Simulation summary

We ran DFT-r2SCAN on CaPt2Zn3 (P6/mmm) and found that its plasma frequency is 4.63 eV, its Fermi velocity v_F (rms) is 6.38 ×10⁵ m/s, its electrical resistivity times electron MFP is 16.3 ×10⁻¹⁶ Ω m², its ω_p,min is 3.52 eV, its largest principal plasma frequency is 6.30 eV and its best-axis ρλ is 10.5 ×10⁻¹⁶ Ω m².

When intermetallic Sr2Cu3AuAl4 (No. 115) is calculated with DFT-r2SCAN, the plasma frequency is 5.17 eV, the Fermi velocity v_F (rms) is 6.77 ×10⁵ m/s, the electrical resistivity times electron MFP is 12.9 ×10⁻¹⁶ Ω m², the ω_p,min is 3.91 eV, the largest principal plasma frequency is 5.70 eV and the best-axis ρλ is 10.3 ×10⁻¹⁶ Ω m².

We ran DFT-r2SCAN on intermetallic VRhIrGa (No. 119) and found that its plasma frequency is 3.65 eV, its Fermi velocity v_F (rms) is 3.58 ×10⁵ m/s, its electrical resistivity times electron MFP is 15.6 ×10⁻¹⁶ Ω m², its ω_p,min is 2.57 eV, its largest principal plasma frequency is 5.16 eV and its best-axis ρλ is 8.91 ×10⁻¹⁶ Ω m².

When intermetallic HfPdGa2 (No. 62) is calculated with DFT-r2SCAN, the plasma frequency is 1.49 eV, the Fermi velocity v_F (rms) is 3.14 ×10⁵ m/s, the electrical resistivity times electron MFP is 78.6 ×10⁻¹⁶ Ω m², the ω_p,min is 1.23 eV, the largest principal plasma frequency is 1.84 eV and the best-axis ρλ is 56.4 ×10⁻¹⁶ Ω m².